[r²SCAN] V6WCr (Cmmm): ρλ product along the least favorable axis = 11.8 ×10⁻¹⁶ Ω m²
[r²SCAN] TiPt6Sb (P4/mmm): ρλ product along the least favorable axis = 22.2 ×10⁻¹⁶ Ω m²
[r²SCAN+rVV10] As₂La₄P (Cmcm): ρλ product along the least favorable axis = 114 ×10⁻¹⁶ Ω m²
[r²SCAN] Mg₅PRh₆ (Immm): ρλ product along the least favorable axis = 19.6 ×10⁻¹⁶ Ω m²
[r²SCAN] GaRuSc₂ (P4/mmm): ρλ product along the least favorable axis = 17.6 ×10⁻¹⁶ Ω m²
[r²SCAN] BaCaGe₂Ni₃ (Pmma): ρλ product along the least favorable axis = 130 ×10⁻¹⁶ Ω m²
[r²SCAN] BiN₂STi₄ (P6̄m2): ρλ product along the least favorable axis = 21.9 ×10⁻¹⁶ Ω m²
[r²SCAN+rVV10] Cu₂Te₃ (C2/m): ρλ product along the least favorable axis = 27.5 ×10⁻¹⁶ Ω m²
[r²SCAN] Al₃MnY (Pnma): ρλ product along the least favorable axis = 47.4 ×10⁻¹⁶ Ω m², spin polarization of the current = 45 %
[r²SCAN] As₃P₂Sc₆Sn (C2/m): ρλ product along the least favorable axis = 57.7 ×10⁻¹⁶ Ω m²
[r²SCAN] PdSc₂Zn₃ (Fmmm): ρλ product along the least favorable axis = 21.6 ×10⁻¹⁶ Ω m²
[r²SCAN] CuMg₆Ni (Amm2): ρλ product along the least favorable axis = 13.5 ×10⁻¹⁶ Ω m²
[r²SCAN] Hf2TiRh (P4/mmm): ρλ product along the least favorable axis = 37.5 ×10⁻¹⁶ Ω m²
[r²SCAN] Ir₄Si₅ (P2₁/m): ρλ product along the least favorable axis = 74.9 ×10⁻¹⁶ Ω m²
[r²SCAN] epsilon-tricobalt nitride: ρλ product along the least favorable axis = 72.1 ×10⁻¹⁶ Ω m²
[r²SCAN] V6CrFe (C2/m): ρλ product along the least favorable axis = 14.3 ×10⁻¹⁶ Ω m²